{"formula": "BaOsFeO6", "sg": "P-31m", "xc": "PET-OMat-S (machine-learned potential)", "unit-cell volume [Å³]": 275.2, "number of atoms in the cell": 18}
{"formula": "RhPdBi4", "sg": "P4/mmm", "xc": "r²SCAN", "unit-cell volume [Å³]": 153.4, "number of formula units Z": 1, "volume per atom [Å³]": 25.57}
{"formula": "In2Al2SbAs3", "sg": "Pm", "xc": "LDA", "unit-cell volume [Å³]": 210.9, "number of formula units Z": 1}
{"formula": "KF2", "sg": "R-3m", "xc": "PET-OMat-S (machine-learned potential)", "unit-cell volume (hexagonal axes) [Å³]": 394.7, "number of formula units Z": 6}
{"formula": "ZrSc2Pt3Pd3In3", "sg": "Imm2", "xc": "MACE-MPA-0 (machine-learned potential)", "unit-cell volume (24 atoms) [Å³]": 434.0, "volume per atom [Å³]": 18.09}
{"formula": "PbHgSe2", "sg": "R3m", "xc": "r²SCAN+rVV10", "unit-cell volume (hexagonal axes) [Å³]": 388.4, "number of formula units Z": 3}
{"formula": "Pb2MgF6", "sg": "Fmmm", "xc": "r²SCAN", "unit-cell volume (Z = 4) [Å³]": 481.8}
{"formula": "In2Al4AsPSb4", "sg": "Cm", "xc": "HSE06", "unit-cell volume (24 atoms) [Å³]": 682.9, "volume per atom [Å³]": 28.46}
{"formula": "Sr9FeO10", "sg": "Cm", "xc": "r²SCAN+U", "unit-cell volume [Å³]": 678.8, "number of atoms in the cell": 40}
{"formula": "MgHfS2", "sg": "P63/mmc", "xc": "r²SCAN", "unit-cell volume [Å³]": 137.2, "number of atoms in the cell": 8, "volume per atom [Å³]": 17.15}
{"formula": "Pb2GeSn", "sg": "P-4m2", "xc": "GGA-PBEsol", "unit-cell volume (4 atoms) [Å³]": 139.0, "volume per atom [Å³]": 34.76}
{"formula": "alpha-PtO2", "sg": "P-3m1", "xc": "r²SCAN+rVV10", "unit-cell volume (Z = 1) [Å³]": 34.14}
{"formula": "YPSe2S2", "sg": "P-1", "xc": "r²SCAN+rVV10", "unit-cell volume [Å³]": 298.8, "number of atoms in the cell": 12}
{"formula": "GaAl6As5P2", "sg": "R3m", "xc": "r²SCAN", "unit-cell volume (hexagonal axes) [Å³]": 931.0, "number of formula units Z": 3, "volume per atom [Å³]": 22.17}
{"formula": "Sr2Ag3In", "sg": "Cm", "xc": "r²SCAN", "unit-cell volume [Å³]": 320.1, "number of formula units Z": 2}
{"formula": "Sr2SnPbO6", "sg": "Fm-3m", "xc": "MACE-MPA-0 (machine-learned potential)", "unit-cell volume (40 atoms) [Å³]": 593.8, "volume per atom [Å³]": 14.84}
{"formula": "Ni5ZnGa2", "sg": "Pmm2", "xc": "r²SCAN", "unit-cell volume [Å³]": 91.12, "number of atoms in the cell": 8}
{"formula": "LiGaSi2O6", "sg": "C2/c", "xc": "GGA-PBE", "unit-cell volume (40 atoms) [Å³]": 423.6}
{"formula": "fluorite-type SnO2", "xc": "MACE-MPA-0 (machine-learned potential)", "unit-cell volume (12 atoms) [Å³]": 132.4, "volume per atom [Å³]": 11.03}
{"formula": "Co2PtNi", "sg": "P4/mmm", "xc": "SOGGA11", "unit-cell volume [Å³]": 50.40, "number of atoms in the cell": 4}
{"formula": "ZrSiS", "sg": "P4/nmm", "xc": "RPBE", "unit-cell volume [Å³]": 104.7, "number of atoms in the cell": 6}
{"formula": "La11V4O26", "sg": "P-1", "xc": "r²SCAN", "unit-cell volume (Z = 1) [Å³]": 657.2}
{"formula": "LuIrO4", "sg": "Cmmm", "xc": "r²SCAN", "unit-cell volume [Å³]": 148.2, "number of formula units Z": 2, "volume per atom [Å³]": 12.35}
{"formula": "InTe", "sg": "Pm-3m", "xc": "r²SCAN", "unit-cell volume [Å³]": 57.44, "number of atoms in the cell": 2}
{"formula": "TaNbC2", "sg": "P-6m2", "xc": "PET-MAD-S 1.6 (machine-learned potential)", "unit-cell volume [Å³]": 52.35, "number of atoms in the cell": 4}
{"formula": "ZrGeTe", "sg": "P4/nmm", "xc": "r²SCAN+rVV10", "unit-cell volume (6 atoms) [Å³]": 129.8}
{"formula": "C24H36CoN2O8", "sg": "P1", "xc": "r²SCAN+rVV10", "unit-cell volume (Z = 1) [Å³]": 612.0}
{"formula": "ilmenite NiTiO3", "sg": "R-3", "xc": "MACE-MPA-0 (machine-learned potential)", "unit-cell volume (hexagonal axes) [Å³]": 313.3, "number of atoms in the cell": 30, "volume per atom [Å³]": 10.44}
{"formula": "TaNb4Ru5", "sg": "C2/m", "xc": "GGA-PBEsol", "unit-cell volume [Å³]": 309.3, "number of formula units Z": 2}
{"formula": "WTa2", "sg": "P-1", "xc": "HISS", "unit-cell volume [Å³]": 103.0, "number of atoms in the cell": 6}
{"formula": "Cd4HgS4Se", "sg": "R3m", "xc": "HSE06", "unit-cell volume (hexagonal axes) [Å³]": 787.7, "number of formula units Z": 3}
{"formula": "LiInMn2Sn2", "sg": "Imma", "xc": "GGA-PBEsol", "unit-cell volume (Z = 4) [Å³]": 451.1}